At the r2SCAN+U level, Fe(BF4)F (space group C2/c) shows a cell volume (28 atoms) of 366.8 Å³.

According to r²SCAN, rock-salt GeSe has a cell volume (8 atoms) of 176.2 Å³.

According to HSE06, YTaGe (space group P4/nmm) has a cell volume of 126.3 Å³ and a number of atoms in the cell of 6.

According to r²SCAN, PbTaF7 (space group P21/m) has a cell volume (Z = 2) of 243.0 Å³.

According to r2SCAN+U, RbFeSbF6 (space group P1) has a cell volume (Z = 1) of 153.0 Å³.

At the PBE level, TiTaAl2 (space group P4/mmm) shows a cell volume of 66.21 Å³ and a number of formula units Z of 1.

According to PBEsol, SrLaScO4 (space group I4mm) has a cell volume of 200.3 Å³ and a number of atoms in the cell of 14.

At the PBE0 level, cubic Si3N4 shows a cell volume of 458.4 Å³ and a number of formula units Z of 8.

At the r2SCAN+rVV10 level, C8H18P2O4 (space group C2/m) (remark: doubtful: the cell isn't fully relaxed) shows a cell volume of 625.8 Å³, a number of atoms in the cell of 64 and a volume per atom of 9.778 Å³.

At the r²SCAN level, ZrTc2 (space group Fd-3m) shows a cell volume of 408.5 Å³ and a number of atoms in the cell of 24.

According to mBEEF, MgIr3 (space group Imm2) has a cell volume of 110.8 Å³ and a number of atoms in the cell of 8.

At the PBEsol level, Ca8RhAg2 (space group C2/m) shows a cell volume (22 atoms) of 644.9 Å³ and a volume per atom of 29.31 Å³.